Simulation summary

Formula; Symmetry; Functional; Remark; Magnetic moment [μB per formula unit]
GdRhH6; R-3m; HSE; another spin order may be lower; 7.00
Al₃Ir₈Sc₄Si; Pm3̄m; r²SCAN; -; 0.00
MnBa₂O₄; I4/mmm; BEEF-vdW; -; 0.00
VScSi₄; Amm2; r²SCAN; -; 0.00
AlFe₆Si; P4/mmm; r²SCAN; -; 14.45
MoNbN; P4/mmm; r²SCAN; -; 0.00
TiN; P63/mmc; r²SCAN; -; 0.00
IrHf₂AgTe₄; Fd3̄m; r²SCAN; -; 0.00
VNi47Ge16; I4/mmm; GGA-PBEsol; -; 0.00
TiNi₂Na₂O₅; P1̄; r²SCAN+U; -; 0.00
VAu; P4/mmm; TM; -; 0.00
Mn₂PS₆; P3̄1m; r²SCAN+rVV10; -; 0.00
BaAl2Te4; P4/nbm; HSEsol; -; 0.00
Sr₂Ba₃Ge₂N₆; C2/c; HSE; -; 0.00
V₂TaZrO₆; R3; HSE; another spin order may be lower; 5.0
Ca₂N; R3̄m; rev-vdW-DF2; -; 0.00